Mg3TeO6 [R-3], wavelength: 213, thickness: 1200, diameter: 40, bias: 3, gap: G0W0, bands: semilocal by a photodiode's simulation (drift-diffusion, with G0W0's gap and AMSET on r²SCAN's bands) => photodiode quantum efficiency (QE) at 213 nm 0.00 %, efficiency-bandwidth product 0.00 GHz